Computed values

CoNiB (space group Fmmm); r2SCAN; logarithmic derivative of the magnetic moment with respect to volume 1.55; bulk modulus (K) 262 GPa
TiSn₂V₂S₆ (space group C2/m); r2SCAN; logarithmic derivative of the magnetic moment with respect to volume 0.48; bulk modulus (K) 55.3 GPa
VMoAu (space group C2/m); r2SCAN; logarithmic derivative of the magnetic moment with respect to volume 2.86; bulk modulus (K) 172 GPa
Cu2VO3(AsO4) (space group Cm); r2SCAN; logarithmic derivative of the magnetic moment with respect to volume 0.25; bulk modulus (K) 26.9 GPa